First-principles data

r2SCAN gives Cu₅S₄ (P3m1, trigonal) a total spin moment of 0.00 μB per formula unit.
r2SCAN predicts that IrZn₂In (Fm-3m, cubic) has a magnetic moment of 0.00 μB per formula unit.